Crystal & Symmetry & System & Method & Remark & Surface formation energy [J m-2] & experiment \\
\hline
Cu4TiTe4 & I-42m, No. 121 & (2 1 3)-oriented surface & DFT-r2SCAN & may be polar & 0.5 & - \\
AgCdVO4 & Pnma, No. 62 & (1 1 0)-oriented surface & r²SCAN+rVV10 & - & 0.9 & - \\
LuScAl2O6 & Pmc21, No. 26 & (0 1 0)-oriented surface & DFT-r2SCAN & - & 1.8 & - \\
LaNi4Cu & P-6m2, No. 187 & (30-31)-oriented surface & DFT-r2SCAN & - & 1.8 & - \\
K3BSe3 & P63/m & (0001) surface & DFT-r2SCAN & - & 0.2 & - \\
zircon-type ScAsO4 & I41/amd, No. 141 & (1 0 0)-oriented surface, O-terminated, with ScAsO2 beneath & DFT-r2SCAN & - & 0.7 & - \\
V3Cr2B6 & Cmmm, No. 65 & (1 1 1)-oriented surface, spin-paired calculation & DFT-r2SCAN & - & 3.0 & - \\
Ti3IrN & Cmcm & (011) surface & DFT-PBEsol & - & 2.3 & - \\
ZrCd & P4/nmm, No. 129 & (1 1 0)-oriented surface, thickness t = 8.7 Å & DFT-PBEsol & - & 1.5 & - \\
Sr2IrIn8 & P4/mmm, No. 123 & (1 0 1)-oriented surface, terminated by a half-occupied layer of In, with In and Sr beneath & DFT-r2SCAN & - & 0.7 & - \\
CaP3 & C2/m & (100) surface, 7.9 Å film & DFT-PBEsol & - & 1.1 & - \\
KBa4O5 & I4/m, No. 87 & (0 0 1)-oriented surface & r²SCAN+rVV10 & - & 0.5 & - \\
TiSi39C40 & Pm, No. 6 & (1 0 -2)-oriented surface & DFT-r2SCAN & may be polar & 3.6 & - \\
CsKC8 & P-3m1, No. 164 & (0001)-oriented surface & r²SCAN+rVV10 & - & 0.1 & - \\
Bi3MgO6 & R-3, No. 148 & (21-31)-oriented surface & DFT-r2SCAN & perhaps lowered by a distortion & 0.2 & - \\
Sr5Nb4O15 & P-3c1 & (0001) surface, ending in Sr over 3 O & DFT-r2SCAN & - & 0.8 & - \\
EuZn7V16O48 & C2/m & (010) surface & DFT-r2SCAN & - & 0.9 & - \\
CaPt3P & I4mm, No. 107 & (1 0 0)-oriented surface, thickness t = 4.0 Å & DFT-r2SCAN & - & 1.2 & - \\
Ba3CaO4 & Amm2, No. 38 & (0 3 1)-oriented surface & DFT-r2SCAN & - & 0.5 & - \\
Cr2SnTeO8 & Cmmm, No. 65 & (0 1 0)-oriented surface, terminated by 2 O, with Cr2SnTeO4 beneath & r²SCAN+U & - & 0.9 & - \\
ZrTiVMn3 & P63mc, No. 186 & (0001)-oriented surface, spin-paired calculation & DFT-PBEsol & - & 2.9 & - \\
ScTa(PO4)2(SO4) & Cc, No. 9 & (0 1 0)-oriented surface & DFT-r2SCAN & - & 1.1 & - \\
MgCN2 & Pnma, No. 62 & (0 1 1)-oriented surface & r²SCAN+rVV10 & - & 0.7 & - \\
Zr2Se3S3 & P21/m, No. 11 & (1 0 -3)-oriented surface & DFT-r2SCAN & - & 0.2 & - \\
CsHg3Bi & I4mm, No. 107 & (1 0 0)-oriented surface & r²SCAN+rVV10 & - & 0.3 & - \\
θ-Al2O3 & - & (1 0 0)-oriented surface & DFT-r2SCAN & - & 0.8 & Al2O3 (phase not stated): mean surface energy 0.905 J/m² (polycrystal) \\
Sr3YO4 & I4/mmm, No. 139 & (1 1 1)-oriented surface & DFT-r2SCAN & - & 0.5 & - \\
Dy3Cu6Sn5 & Immm & (011) surface & r²SCAN+rVV10 & - & 1.2 & - \\
TaNb4Fe4Si4 & I4/m, No. 87 & (1 2 1)-oriented surface & DFT-r2SCAN & - & 2.5 & - \\
Sc4TiSb5 & I4/mmm, No. 139 & (1 0 0)-oriented surface, thickness t = 8.1 Å & PET-OMat-S (machine-learned potential) & - & 0.9 & - \\
SiI2Br & Pnma & (110) surface & r²SCAN+rVV10 & - & 0.1 & - \\
BeVF4 & Cmcm, No. 63 & (1 1 2)-oriented surface & r²SCAN+rVV10 & - & 0.8 & - \\